Simulation summary

Q: What does r2SCAN+rVV10 give for a (010)-oriented surface of K2SnSe3 (potassium tin selenide) (No. 2) (terminated by K over Se, from the bulk band edges)?
A: The surface electron affinity is 2.36 eV.

Q: What does r2SCAN give for Y3ScS4 (yttrium scandium sulfide) (No. 221)?
A: The density of states within about 0.4 eV of the Fermi energy is 0.467 states/eV per atom.

Task: estimate the r2SCAN+rVV10 result for Rb2HfBr4F2 (C2/m).
Answer: Hf quadrupolar coupling magnitude 3899 MHz, highest-frequency Hf NQR line 835 MHz, electric field gradient V_zz at Br 15.9 ×10²¹ V/m², asymmetry parameter of the electric field gradient at Br 0.48, Br quadrupolar coupling magnitude 118 MHz and highest-frequency Br NQR line 61.4 MHz

Task: estimate the r2SCAN with HSE06 band edges result for F incorporated on the O sublattice (FO) in Sr6Y2Ga4O15 (strontium yttrium gallium oxide) (No. 5) (Wyckoff position 4c at (0.07, 0.64, 0.69), growth conditions giving the defect its lowest formation energy).
Answer: charge-state +1 formation energy (E_F at the VB maximum) -2.79 eV, charge-state 0 formation energy (E_F at the VB maximum) 1.74 eV and charge-state -1 formation energy (E_F at the VB maximum) 5.38 eV

Task: estimate the r2SCAN result for double perovskite Ca2ScNbO6 (at a temperature of 600 K).
Answer: heat-carrier mean free path (median) 12 nm, median velocity of the phonons responsible for heat conduction 3.8 km/s and median lifetime of the phonons responsible for heat conduction 2.5 ps

Q: What does r2SCAN give for intermetallic MgCu8Sn3 (No. 156)?
A: The unscreened free-electron (Drude) plasma energy is 5.37 eV, the smallest principal value of unscreened ħω_p is 5.11 eV, the lowest plasmon frequency is 14.09 eV, the negative of the ratio of the real to the imaginary part of the permittivity at 633 nm is 0.90, the solar absorptance α_s (opaque) is 25 % and the T_vis of a 10 nm film is 19 %.

Task: estimate the HSE06+SOC result for valence-band holes in La2Si2O7 (No. 14).
Answer: thermopower S with 1e+18 carriers/cm³ at 600 K 768 μV K⁻¹, thermopower S with 1e+19 carriers/cm³ at 600 K 570 μV K⁻¹, thermopower S with 1e+20 carriers/cm³ at 600 K 374 μV K⁻¹ and thermopower S with 1e+21 carriers/cm³ at 600 K 196 μV K⁻¹

Q: What does r2SCAN give for intermetallic TiZr6Bi (No. 143)?
A: The density of states within about 0.4 eV of the Fermi energy is 1.341 states/eV per atom and the energy relative to the Pm-3 ordering is -4.952 meV atom⁻¹.

Q: What does r2SCAN+rVV10 give for La5SbS4 (No. 139)?
A: The free-carrier plasma frequency is 4.32 eV, the rms band velocity at the Fermi level is 6.51 ×10⁵ m/s, the product of resistivity and mean free path is 18.1 ×10⁻¹⁶ Ω m², the ħω_p,min is 4.08 eV, the ω_p,max is 4.44 eV and the resistivity–mean free path product along the best axis is 16.2 ×10⁻¹⁶ Ω m².

Task: estimate the r2SCAN result for intermetallic Au6Zn6Ga (No. 191).
Answer: gold 5d density of states at the Fermi energy per eV per gold atom 0.062, zinc 3d density of states at the Fermi energy per eV per zinc atom 0.006, gallium 4s density of states at the Fermi energy per eV per gallium atom 0.13 and gallium 4p density of states at the Fermi energy per eV per gallium atom 0.42

Task: estimate the r2SCAN result for Ca2Ga4Se5S3 (No. 1).
Answer: atomic volume 24.3 Å3/atom

Task: estimate the HSE06 result for a Zn interstitial (Zn_i) in NaZnPO4 (No. 14) (remark: further charges may be stable).
Answer: charge-state transition level (+2/+1) referenced to the VBM 3.35 eV, charge-state transition level (+2/+1) under the CBM 2.52 eV, charge-state transition level (+1/0) referenced to the VBM 3.42 eV and charge-state transition level (+1/0) under the CBM 2.45 eV

Task: estimate the HSE06 result for K2Na2HgAs2 (R-3m).
Answer: calculated E_g^dir 1.280 eV

Task: estimate the r2SCAN result for CaCu2O4 (Pmna) (at 600 K).
Answer: median velocity of phonons carrying heat along the worst-conducting direction 2.1 km/s and κ-weighted median phonon lifetime for transport along the least conductive direction 6.0 ps

Q: What does r2SCAN give for intermetallic Y2CoOs3 (No. 166)?
A: The J_s is 0.13 T and the Fermi-level spin polarization is -32 %.

Q: What does r2SCAN with HSE06 band edges give for NiSi/SiGe (100)?
A: The barrier height Φ_Bn is 0.70 eV and the barrier height Φ_Bp is 0.33 eV.